{"formula": "tetragonal RuAg2Co2", "sg": "No. 107", "xc": "r²SCAN", "remark": "doubtful: it relaxed to a cell whose proportions differ from the given one's by over 8%", "volume of the unit cell [Å³]": 142.9, "number of formula units Z": 2, "volume per atom [Å³]": 14.29}
{"formula": "monoclinic SnSe15O32", "sg": "No. 8", "xc": "HSE06+D3", "conventional cell volume [Å³]": 1366, "number of formula units Z": 2}
{"formula": "MoPt3", "sg": "Pmmn", "xc": "EAM (force field)", "cell volume V (Z = 2) [Å³]": 124.3}
{"formula": "Ba4Au", "sg": "Pm-3m", "xc": "r²SCAN", "cell volume (5 atoms) [Å³]": 283.4, "volume per atom [Å³]": 56.69}
{"formula": "NaBaLaWO6", "sg": "F-43m", "xc": "MS1", "cell volume V [Å³]": 631.6, "number of atoms in the cell": 40}
{"formula": "In2AlSb3", "sg": "P3m1", "xc": "PET-MAD-S 1.6+D3(BJ) (machine-learned potential)", "cell volume V [Å³]": 195.2, "number of formula units Z": 1, "volume per atom [Å³]": 32.54}
{"formula": "hexagonal Cs3AsO4", "sg": "No. 173", "xc": "SevenNet-0 (machine-learned potential)", "cell volume V [Å³]": 498.5, "number of atoms in the cell": 16, "volume per atom [Å³]": 31.16}
{"formula": "h-BN-type MgO", "xc": "r2SCAN+rVV10", "unit cell volume [Å³]": 43.76, "number of atoms in the cell": 4}
{"formula": "orthorhombic Co4Pd3Ni", "sg": "No. 21", "xc": "PBEsol", "cell volume (16 atoms) [Å³]": 194.7, "volume per atom [Å³]": 12.17}
{"formula": "tetragonal Sn3RhLa", "sg": "No. 107", "xc": "rMS-RPBEl", "cell volume V (10 atoms) [Å³]": 250.0, "volume per atom [Å³]": 25.00}
{"formula": "vacancy-ordered double perovskite K2TiCl6", "sg": "Fm-3m", "xc": "LDA", "volume of the conventional unit cell [Å³]": 831.1, "number of formula units Z": 4, "volume per atom [Å³]": 23.09}
{"formula": "orthorhombic MgSiAs2", "sg": "No. 33", "xc": "PBEsol", "cell volume V (Z = 4) [Å³]": 375.8}
{"formula": "monoclinic InAl2Ni", "sg": "No. 10", "xc": "PBE", "conventional cell volume [Å³]": 135.7, "number of atoms in the cell": 8}
{"formula": "scheelite-type MoSrO4", "sg": "No. 88", "xc": "r²SCAN", "volume of the conventional unit cell [Å³]": 352.1, "number of atoms in the cell": 24}
{"formula": "trigonal MoWN2", "sg": "No. 156", "xc": "PET-OMat-S (machine-learned potential)", "volume of the unit cell [Å³]": 162.9, "number of formula units Z": 4}
{"formula": "TiMoN", "sg": "I-4m2", "xc": "MACE-MPA-0 (machine-learned potential)", "conventional cell volume (12 atoms) [Å³]": 146.4}
{"formula": "tetragonal Bi4AgPd", "sg": "No. 123", "xc": "PBE", "conventional cell volume (6 atoms) [Å³]": 158.6}
{"formula": "ZnSe", "sg": "I-4m2", "xc": "PBE", "conventional cell volume (Z = 2) [Å³]": 94.42}
{"formula": "monoclinic NpTlLiCl5", "sg": "No. 15", "xc": "r2SCAN+rVV10", "unit-cell volume [Å³]": 942.7, "number of atoms in the cell": 32, "volume per atom [Å³]": 29.46}
{"formula": "cubic As5Se8", "sg": "No. 216", "xc": "r2SCAN+rVV10", "cell volume V (52 atoms) [Å³]": 1340, "volume per atom [Å³]": 25.76}
{"formula": "Co5Pd", "sg": "P-3m1", "xc": "r²SCAN", "unit cell volume (6 atoms) [Å³]": 69.80, "volume per atom [Å³]": 11.63}
{"formula": "cubic CdK2F6", "sg": "No. 225", "xc": "WC", "conventional cell volume (36 atoms) [Å³]": 587.6}
{"formula": "ZrZnSn2", "sg": "P4/mmm", "xc": "optB88-vdW", "unit-cell volume (4 atoms) [Å³]": 86.39}
{"formula": "orthorhombic ZnHgCd2SeS3", "sg": "No. 25", "xc": "r²SCAN", "cell volume [Å³]": 198.3, "number of formula units Z": 1, "volume per atom [Å³]": 24.79}